DFT results

| Compound | Space group | Method | Result |
|---|---|---|---|
| InGaAl2BAs5 | Cm | DFT (PBEsol) | volume of the unit cell (Z = 2) 433.9 Å³ |
| NdTb | P63/mmc | r2SCAN meta-GGA | volume of the unit cell 134.9 Å³; number of atoms in the cell 4 |
| strontium copper antimonide (SrCu2Sb2) | P4/nmm | vdW-DF | volume of the unit cell (Z = 2) 247.9 Å³; volume per atom 24.79 Å³ |
| In3GaSe3S | P3m1 | PBEsol+D3 | volume of the unit cell 213.9 Å³; number of formula units Z 1 |
| AlYAu2 | Fm-3m | DFT (PBEsol) | volume of the unit cell (Z = 4) 305.3 Å³ |
| Pt5Ni4 intermetallic | I4/mmm | DFT (PBEsol) | volume of the unit cell (Z = 2) 236.8 Å³ |
| platinum tin vanadium selenide (Pt2SnVSe6) | Pmn21 | r²SCAN+rVV10 | volume of the unit cell 1308 Å³; number of formula units Z 6 |
| Sr2CuZn | R3m | AM05 | volume of the unit cell (hexagonal axes) 370.8 Å³; number of atoms in the cell 12; volume per atom 30.90 Å³ |
| yttrium scandium hafnium germanide (Y2ScHf2Ge4) | P21/c | r2SCAN meta-GGA | volume of the unit cell 371.9 Å³; number of formula units Z 2 |
| KSi2P3 | C2/c | RPBE | volume of the unit cell (96 atoms) 2299 Å³; volume per atom 23.95 Å³ |
| molybdenum germanide (Mo9Ge) | P-1 | r2SCAN meta-GGA | volume of the unit cell 309.4 Å³; number of atoms in the cell 20 |
| ScMg2Se3F | P-6m2 | CHGNet 0.3.0 (machine-learned potential) | volume of the unit cell 133.1 Å³; number of formula units Z 1 |